Calculated properties

1. NaCl-type lanthanum monoselenide (LaSe): DFT-PBEsol orientation-averaged linear thermal expansion coefficient αL(300 K) 10.33 ppm/°C, average Grüneisen parameter at 300 K 1.620, constant-pressure heat capacity (Cp) at 300 K 49.78 J/(mol K), S at 298.15 K 80.22 J/(mol K) [experiment: heat capacity = 11.757 cal/(mol K) (298 K), standard entropy = 19.4 cal/(mol K) (298 K)]
2. Cu9In4 with Sn on 2 of 16 In sites: DFT-r2SCAN volume change on formation from the elements -9.77 %, ΔHf -0.0169 eV/atom, ΔE vs. competing phases 0.021 eV/atom
3. Au4SrS3 [P21/m, no. 11]: PET-MAD, harmonic, at constant volume, on a structure that the potential relaxed and DFT didn't harmonic phonon heat capacity at 298 K calculated with a machine-learned potential 186.4 J/(mol K)
4. Mg3InSn2 [Cmmm]: DFT-r2SCAN ΔE_hull 93 meV atom⁻¹, E_coh 2.44 eV atom⁻¹, total density of states (TDOS) at EF 0.39 per eV per atom, unrenormalized Sommerfeld coefficient γ0 5.46 mJ/(mol K²), theoretical density 5.08 g/cm³, formation energy with SOC -0.102 eV atom⁻¹
5. Pd3O8 [R-3, no. 148]: PBEsol+DMFT γ 19.01 mJ/(mol K²)
6. 9R-BaMnO3 [R-3m]: r2SCAN+U constant-volume heat capacity at 50 K 17.5 J/(mol K), constant-volume heat capacity at 100 K 41.5 J/(mol K), constant-volume heat capacity at 200 K 78.0 J/(mol K), constant-volume heat capacity at 298 K 97.5 J/(mol K), constant-volume heat capacity at 600 K 116.5 J/(mol K), constant-volume heat capacity at 1000 K 121.5 J/(mol K)
7. Al2Pt9Mo [P4/mmm, no. 123]: DFT-r2SCAN ΔE_hull 26 meV atom⁻¹, E_coh 5.90 eV atom⁻¹, total density of states (TDOS) at EF 0.48 per eV per atom, unrenormalized Sommerfeld coefficient γ0 13.4 mJ/(mol K²), theoretical density 17.65 g/cm³, formation energy with SOC -0.550 eV atom⁻¹
8. AlGaCo2 [Fm-3m, no. 225]: DFT-r2SCAN ΔE_hull 2 meV atom⁻¹, E_coh 4.33 eV atom⁻¹, total density of states (TDOS) at EF 0.21 per eV per atom, unrenormalized Sommerfeld coefficient γ0 2.00 mJ/(mol K²), theoretical density 7.74 g/cm³
9. Al5Au3Y2 [Ibam, no. 72]: DFT-r2SCAN ΔE_hull 7 meV atom⁻¹, E_coh 4.38 eV atom⁻¹, total density of states (TDOS) at EF 0.36 per eV per atom, unrenormalized Sommerfeld coefficient γ0 8.5 mJ/(mol K²), theoretical density 7.75 g/cm³, formation energy with SOC -0.764 eV atom⁻¹
10. Ru3FeSc2C2P2 [Cm, no. 8], under biaxial strain of -1.6% in the (100) plane: PBEsol+DMFT γ 10.90 mJ/(mol K²)
11. amorphous Si41Al38Ca21 oxide: r2SCAN+rVV10 (remark: a learned potential made the glass) vibrational entropy at 300 K 1.83 k_B per atom, zero-point energy 91.8 meV atom⁻¹
12. Ag2SeBr5 [Cmcm]: r2SCAN+rVV10 ΔE_hull 67 meV atom⁻¹, E_coh 2.28 eV atom⁻¹, total density of states (TDOS) at EF 0.06 per eV per atom, unrenormalized Sommerfeld coefficient γ0 1.20 mJ/(mol K²), theoretical density 5.10 g/cm³